r2SCAN meta-GGA run on Mn4SbAs3 (space group P-6m2) finished: net magnetic moment = 13.77 μB/formula unit
r2SCAN meta-GGA run on RuLaCa7 (space group Cmcm) finished: net magnetic moment = 0.68 μB/formula unit
DFT (PBEsol) run on VMgF6 (space group I4/mmm) (remark: another spin order may be lower) finished: net magnetic moment = 1.00 μB/formula unit
r2SCAN+rVV10 run on TcNbSc (space group P4/nmm) finished: net magnetic moment = 0.00 μB/formula unit
r2SCAN meta-GGA run on ZrKCs2OF5 (space group I4mm) finished: net magnetic moment = 0.00 μB/formula unit
DFT (PBEsol) run on WRb3O4F (space group I4/mcm) finished: net magnetic moment = 0.00 μB/formula unit
r2SCAN meta-GGA run on Ni3Pd2PtFe2 (space group Pmm2) (remark: another spin order may be lower) finished: net magnetic moment = 10.11 μB/formula unit